DFT results

tetragonal SrZn₂WN₄ (space group I-42m) / r²SCAN (remark: signs depend on the cell's orientation) / optical-phonon contribution to the Pockels tensor element r63 2.44 pm/V / optical-phonon contribution to the Pockels tensor element r41 0.61 pm/V
K2TiBr2Cl4 (space group I4/mmm) / r²SCAN + spin-orbit coupling / band gap Eg including spin-orbit coupling (r2SCAN) 1.90 eV
Cs3B6H12Se4Br (space group P63mc), (10-10) surface, ending in half a plane of H2Br2 over 2 H / r²SCAN / surface energy 0.16 J/m^2
tetragonal TlIn₃F₆ (space group P4/mmm) / r²SCAN+rVV10 / E_form -2.11 eV/atom
tetragonal HfTiRh (space group P4/mmm) / r²SCAN / Ti NQCC (absolute value) 8.09 MHz / maximum titanium nuclear quadrupole resonance (NQR) frequency 1.73 MHz
orthorhombic aluminium tetraoxycarbide (space group Cmc2₁), Nb-on-Al substitution (Nb(Al)) (site 3 of 3), 4.17% Nb / HSE (remark: doubtful: differences from other cells or methods may come from unequal k-meshes, smearings or other settings) / maximum local spin moment 0.895 Bohr magnetons
C12H9BrN2 (space group P-1) / r²SCAN+rVV10 / zz component of the Br electric-field-gradient tensor in its principal axis system 4.90 ×10²¹ V/m² / (Vxx − Vyy)/Vzz at the Br site 0.22 / Br NQCC (absolute value) 36.6 MHz / maximum bromine nuclear quadrupole resonance (NQR) frequency 18.4 MHz
Te₀.₆Si₀.₂₇Ge₀.₁₃ glass / r²SCAN+rVV10 (remark: a learned potential made the glass) / density (d) 4.564 g/cm3 / Young's modulus E 19.758 GPa / average coordination number 2.797 / mean nearest-neighbour bond distance 2.573 Å / E_form 0.034 eV/atom